Ba7Ga4Sb9 in Pmmn by r2SCAN+rVV10 -> density of states at the Fermi level with spin-orbit coupling 0.03 per eV per atom
Nd<sub>2</sub>Er<sub>3</sub>Te<sub>6</sub> in C2/m by DFT-r2SCAN -> lowest principal value of ρ<sub>e</sub>-ph at 300 K from the r2SCAN functional 33.26 micro-ohm cm
Ni<sub>3</sub>Zn<sub>5</sub> in I4/mmm by DFT-r2SCAN -> distance between the nearest nickel and zinc atoms 2.48 Å, smallest zinc–zinc separation d<sub>min</sub> 2.62 Å
Ba<sub>2</sub>IrF<sub>8</sub> in C2/m by DFT-r2SCAN -> magnetic transition temperature (MFA) 5.4 K, Curie–Weiss temperature -5.5 K
PdSi<sub>3</sub>P<sub>2</sub> in P1 by r2SCAN+SOC -> VB spin splitting 11 meV, conduction band spin-splitting energy 0.00 meV, conduction band spin splitting parameter α<sub>c</sub> 0.06 eV Å
KY3F10 in Fm-3m, Hf on Y's site by r2SCAN with HSE06 band edges -> zero-phonon transition energy for hole capture by the q = 0 defect 7.76 eV, relaxation energy for hole capture in charge state 0 1.73 eV, average phonon energy for hole capture in charge state 0 45 meV, Huang–Rhys factor S (lower bound, hole capture, q = 0) 39.0, crossing-point barrier for nonradiative multiphonon hole capture by the center in charge state 0 5.23 eV, peak photon energy emitted if hole capture by the 0 charge state is radiative 6.02 eV
wurtzite gallium mononitride in P6<sub>3</sub>mc, Si-Si pair (Si<sub>Ga</sub>–Si<sub>Ga</sub>) by DFT-HSE06 -> μ<sub>spin</sub>(q = +2) 0 μ_B
LaSb3Te6 in P21/m, Te vacancy, site 2e at 0.13 0.25 0.48 by r2SCAN+rVV10 with HSE06 band edges (remark: further charges may be stable) -> zero-phonon transition energy for hole capture by the q = +1 defect 0.49 eV, relaxation energy for hole capture in charge state +1 0.40 eV, average phonon energy for hole capture in charge state +1 9 meV, Huang–Rhys factor S (lower bound, hole capture, q = +1) 41.8, crossing-point barrier for nonradiative multiphonon hole capture by the center in charge state +1 0.01 eV
YCrSeO<sub>6</sub> in P-31c, at 300 kelvin by r2SCAN+U -> wavenumber below which modes carry 50% of the heat in a polycrystal with 100 nm grains 109 cm⁻¹, wavenumber below which modes carry 90% of the heat in a polycrystal with 100 nm grains 328 cm⁻¹
ScMnAl in Amm2 by DFT-r2SCAN -> DOS(E<sub>F</sub>) 0.62 per eV per atom
beta-gallium monosulfide by r2SCAN+SOC -> thermopower S (undoped, a direction, 900 K) -788 μV/K, c-axis Seebeck coefficient α<sub>c</sub> (undoped, T = 900 K) 528 μV/K
indium orthovanadate (InVO<sub>4</sub>) in Cmcm by DFT-PBEsol -> computed direct gap E<sub>g</sub>,dir 3.090 eV
Ni<sub>3</sub>Ge<sub>0.25</sub>Ga<sub>0.75</sub> in Pm-3m, random solid solution by DFT-r2SCAN -> ΔE<sub>f</sub> -0.3 eV/atom
LaIr<sub>2</sub>GaSn in P4/nmm by DFT-r2SCAN -> absorptive part of the interband relative permittivity at 3 eV 13, absorptive part of the interband relative permittivity at 5 eV 8.0
Au(H<sub>5</sub>O<sub>2</sub>)(NO<sub>3</sub>)<sub>4</sub>·H<sub>2</sub>O in C2/c by r2SCAN+rVV10 -> computed min. direct gap 2.62 eV, computed band-gap energy (incl. SOC) 2.59 eV
MgPd<sub>6</sub>Bi in P4/mmm by DFT-r2SCAN -> plasma frequency ω<sub>p</sub> 4.1 eV, rms Fermi velocity √⟨v_F²⟩ 0.41 ×10⁶ m/s, spin-summed Fermi-level DOS 0.60 per eV per atom, λ<sub>ep</sub> 0.29, λ<sub>tr</sub> 0.30, energy below which phonons contribute 50% of the transport coupling constant λ<sub>tr</sub> 10 meV
La<sub>3</sub>PdAu<sub>2</sub>Hg<sub>2</sub>In in Amm2 by DFT-r2SCAN -> orbital-resolved DOS at E<sub>F</sub> for In 5p (eV⁻¹ per In atom) 0.66
Ti<sub>3</sub>AlC(021) surface in Cmcm, top layer half a plane of Ti, then Al by DFT-r2SCAN -> WF 4.0 eV
YCd<sub>2</sub> in P6/mmm by DFT-PBEsol -> DOS within ~0.2 eV of E<sub>F</sub> 0.695 states/eV per atom, average v<sub>F</sub> 5.363 10⁵ m/s
CsNaTiO<sub>3</sub> in Cmcm by DFT-r2SCAN -> per-axis rms displacement of Cs atoms from equilibrium at 0 K 0.043 Å, per-axis rms displacement of Na atoms from equilibrium at 0 K 0.064 Å, per-axis rms displacement of Ti atoms from equilibrium at 0 K 0.040 Å, per-axis rms displacement of O atoms from equilibrium at 0 K 0.061 Å
HgBeSe<sub>2</sub> in I-42d, Co dopant on a Hg site (Co<sub>Hg</sub>), under the most favorable growth conditions for the defect by r2SCAN with HSE06 band edges -> defect formation energy ΔH<sub>D</sub>,q (q = +1, E<sub>F</sub> = E<sub>V</sub>) 0.42 eV, defect formation energy ΔH<sub>D</sub>,q (q = 0, E<sub>F</sub> = E<sub>V</sub>) 0.08 eV, defect formation energy ΔH<sub>D</sub>,q (q = -1, E<sub>F</sub> = E<sub>V</sub>) 1.93 eV
Eu2GeB2O8 in Pbcn by DFT-HSE06 -> computed min. direct gap 3.14 eV
NiPdPtAl in Pmmm by DFT-r2SCAN -> orbital-resolved DOS at E<sub>F</sub> for Ni 3d (eV⁻¹ per Ni atom) 1.00, orbital-resolved DOS at E<sub>F</sub> for Pd 4d (eV⁻¹ per Pd atom) 0.35, orbital-resolved DOS at E<sub>F</sub> for Pt 5d (eV⁻¹ per Pt atom) 0.40, orbital-resolved DOS at E<sub>F</sub> for Al 3p (eV⁻¹ per Al atom) 0.11
orthorhombic yttrium(III) fluoride in Pnma, Ca dopant on an Y site (Ca<sub>Y</sub>) by DFT-HSE06 (remark: further charges may be stable) -> PL FWHM (300 K, electron capture, initial charge 0) 1.09 eV